crystal, space group, method, remark, total magnetic moment per formula unit [μB]
B31 MnP, -, DFT-r2SCAN, -, 0.00
Ti2TcPd5, Pmmm, DFT-r2SCAN, the magnetic order is undecided, 0.00
HoCuO2, P21/c, DFT-r2SCAN, 4f moments left out, 0.00
LaNi6Si4, #187, DFT-r2SCAN, -, 0.00